[HSE06+D3] C24H15F6O8NS8 (P-1): calculated band gap = 0.80 eV
[DFT (r2SCAN)] PdPt (I41/amd, tetragonal): calculated band gap = 0.00 eV
[hybrid DFT (HSE06)] (001)-oriented Rh2In9 surface (P21/c, monoclinic), 14.5 Å film: calculated band gap = 0.00 eV
[hybrid DFT (HSE06)] Cu3Ag6In2 (C2/m, monoclinic): calculated band gap = 0.00 eV
[hybrid DFT (HSE06)] Sc6PtS2 (P-62m, hexagonal): calculated band gap = 0.00 eV
[hybrid DFT (HSE06)] LiCaMoF6 (P42nm, tetragonal): calculated band gap = 4.45 eV
[hybrid DFT (HSE06)] Rb3Rh2Br9 (P63/mmc, hexagonal): calculated band gap = 2.52 eV
[DFT (r2SCAN)] Ca2AcNbN4 (Pmn21): calculated band gap = 2.44 eV
[hybrid DFT (HSE06)] BeFeTe2 (P-4m2, tetragonal): calculated band gap = 2.27 eV
[hybrid DFT (HSE06)] Rb2K2CdAs2 (R-3m, rhombohedral): calculated band gap = 1.19 eV
[hybrid DFT (HSE06)] MgPb4Se2S3 (Imm2): calculated band gap = 0.85 eV
[QSGW] YGaO2Se (P4mm): calculated band gap = 3.42 eV